Computed values

With DFT-r2SCAN, we obtain for Sr2PtAg3 (space group Cm) an interband ε2 (0.5 eV) of 50, an interband ε2 (0.75 eV) of 24, an interband ε2 (1 eV) of 17, an interband ε2 (1.25 eV) of 15, an interband ε2 (1.5 eV) of 14 and an interband ε2 (2 eV) of 17. With DFT-r2SCAN, we obtain for Sc2MgS (space group R-3m) an interband ε2 (3 eV) of 6.9 and an interband ε2 (5 eV) of 5.1. With DFT-r2SCAN, we obtain for CaYIn4 (space group Pmmm) an interband ε2 (3 eV) of 13 and an interband ε2 (5 eV) of 4.9. With DFT-r2SCAN, we obtain for Sc4BiSbSe2 (space group P2/m) an interband ε2 (3 eV) of 11 and an interband ε2 (5 eV) of 8.0. With DFT-r2SCAN, we obtain for Ti4ON3 (space group Pm-3m) an interband ε2 (3 eV) of 2.0 and an interband ε2 (5 eV) of 4.9. With DFT-r2SCAN, we obtain for Pd9Ge2Bi (space group P4/mmm) an interband ε2 (3 eV) of 13 and an interband ε2 (5 eV) of 6.9. Calculations on Sr2FeO4 (space group I4/mmm) with r2SCAN+U yield an interband ε2 (3 eV) of 5.3 and an interband ε2 (5 eV) of 0.75. With r2SCAN+rVV10, we obtain for Cs2Sn2Sb2Te (space group C2/m) an interband ε2 (3 eV) of 7.6 and an interband ε2 (5 eV) of 6.5. Calculations on Ni2RuIr (space group Cm) with DFT-r2SCAN yield an interband ε2 (3 eV) of 19 and an interband ε2 (5 eV) of 5.8. With DFT-r2SCAN, we obtain for Zr5TiPd4 (space group P4/mmm) an interband ε2 (3 eV) of 8.7 and an interband ε2 (5 eV) of 10. Calculations on TiNbCu2Si4 (space group P4mm) with DFT-r2SCAN yield an interband ε2 (0.5 eV) of 27, an interband ε2 (0.75 eV) of 29, an interband ε2 (1 eV) of 25, an interband ε2 (1.25 eV) of 27, an interband ε2 (1.5 eV) of 27 and an interband ε2 (2 eV) of 27. With DFT-r2SCAN, we obtain for HfNi4Au (space group F-43m) an interband ε2 (3 eV) of 12 and an interband ε2 (5 eV) of 9.0. Calculations on ScMgPdSn (space group F-43m) with DFT-r2SCAN yield an interband ε2 (3 eV) of 16 and an interband ε2 (5 eV) of 11. Calculations on La2YPt4Ge3 (space group P-4m2) with DFT-r2SCAN yield an interband ε2 (0.5 eV) of 43, an interband ε2 (0.75 eV) of 33, an interband ε2 (1 eV) of 26, an interband ε2 (1.25 eV) of 19, an interband ε2 (1.5 eV) of 15 and an interband ε2 (2 eV) of 13. Calculations on Sc6NiRu (space group I4/mmm) with DFT-r2SCAN yield an interband ε2 (3 eV) of 12 and an interband ε2 (5 eV) of 6.5. With r2SCAN+rVV10, we obtain for SrLaI4 (space group C2/c) an interband ε2 (0.5 eV) of 0.65, an interband ε2 (0.75 eV) of 0.65, an interband ε2 (1 eV) of 0.60, an interband ε2 (1.25 eV) of 1.2, an interband ε2 (1.5 eV) of 2.6 and an interband ε2 (2 eV) of 1.5. With DFT-r2SCAN, we obtain for Mg4Ni2GaAl (space group P-6m2) an interband ε2 (0.5 eV) of 28, an interband ε2 (0.75 eV) of 29, an interband ε2 (1 eV) of 15, an interband ε2 (1.25 eV) of 13, an interband ε2 (1.5 eV) of 25 and an interband ε2 (2 eV) of 20. With DFT-r2SCAN, we obtain for FeRhIrAl (space group F-43m) an interband ε2 (0.5 eV) of 20, an interband ε2 (0.75 eV) of 16, an interband ε2 (1 eV) of 14, an interband ε2 (1.25 eV) of 14, an interband ε2 (1.5 eV) of 15 and an interband ε2 (2 eV) of 27. With DFT-r2SCAN, we obtain for Y2Pt9Zn (space group P4/mmm) an interband ε2 (0.5 eV) of 72, an interband ε2 (0.75 eV) of 50, an interband ε2 (1 eV) of 29, an interband ε2 (1.25 eV) of 25, an interband ε2 (1.5 eV) of 21 and an interband ε2 (2 eV) of 25. With DFT-r2SCAN, we obtain for Ni5Pt (space group P4/mmm) an interband ε2 (3 eV) of 10 and an interband ε2 (5 eV) of 5.0. With DFT-r2SCAN, we obtain for YbCuAl (space group P-62m) an interband ε2 (3 eV) of 11 and an interband ε2 (5 eV) of 4.8. Calculations on Pd4Cu3Sb2 (space group C2/m) with DFT-r2SCAN yield an interband ε2 (3 eV) of 9.5 and an interband ε2 (5 eV) of 6.8. Calculations on BaSrPdGa (space group R3m) with r2SCAN+rVV10 yield an interband ε2 (0.5 eV) of 46, an interband ε2 (0.75 eV) of 31, an interband ε2 (1 eV) of 29, an interband ε2 (1.25 eV) of 24, an interband ε2 (1.5 eV) of 17 and an interband ε2 (2 eV) of 8.2. With DFT-r2SCAN, we obtain for Ru3Al2B2 (space group Cmmm) an interband ε2 (3 eV) of 11 and an interband ε2 (5 eV) of 7.4.